crystal  symmetry  case  theory  result
VTaO<sub>5</sub>  P2<sub>1</sub>/c, No. 14  (10-1) surface plane, O-terminated, with O, O, V, V, O and TaO<sub>3</sub> beneath  r2SCAN  energy of occupied surface states above the valence band maximum 1.50 eV; mean in-plane tensile surface stress 0.5 N/m
V<sub>4</sub>Ba<sub>3</sub>O<sub>13</sub>  C2/c, No. 15  (20-1) surface plane, O-terminated, with O and VO<sub>3</sub> beneath  r2SCAN  energy of occupied surface states above the valence band maximum 0.41 eV; mean in-plane tensile surface stress 0.8 N/m
SrSnSi3O9  P-6c2  (0001) surface, ending in half a plane of SrSn over 3 O  r2SCAN  energy of occupied surface states above the valence band maximum 0.67 eV; mean in-plane tensile surface stress 0.3 N/m
ZnSr<sub>2</sub>Ge<sub>2</sub>O<sub>7</sub> melilite  -  (101) surface plane, terminated by O (out of GeO), with Sr, O, O, Ge (out of GeO) and O beneath  r2SCAN  energy of occupied surface states above the valence band maximum 0.45 eV; mean in-plane tensile surface stress 0.3 N/m
Y2Se3  Fddd  (010) surface, ending in Y2Se3 over Y2Se3  r2SCAN+rVV10  energy of occupied surface states above the valence band maximum 0.14 eV; mean in-plane tensile surface stress 0.7 N/m
MgCa<sub>2</sub>Si<sub>2</sub>O<sub>7</sub>  P2<sub>1</sub>/c, No. 14  (100) surface plane, terminated by a half layer of O, with Ca beneath  r2SCAN  energy of occupied surface states above the valence band maximum 0.60 eV; empty surface state depth below E<sub>C</sub> 0.24 eV; mean in-plane tensile surface stress 2.8 N/m
Sr<sub>2</sub>MgB<sub>2</sub>O<sub>6</sub>  C2/m, No. 12  (20-1) surface plane, terminated by O (out of BO), with B (out of BO) and Sr beneath  r2SCAN  energy of occupied surface states above the valence band maximum 1.15 eV; empty surface state depth below E<sub>C</sub> 0.64 eV; mean in-plane tensile surface stress -0.9 N/m
Al<sub>2</sub>SrO<sub>4</sub>  P2<sub>1</sub>, No. 4  (100) surface plane, O-terminated, with 2 O beneath  r2SCAN  energy of occupied surface states above the valence band maximum 1.09 eV; empty surface state depth below E<sub>C</sub> 0.51 eV; mean in-plane tensile surface stress -1.3 N/m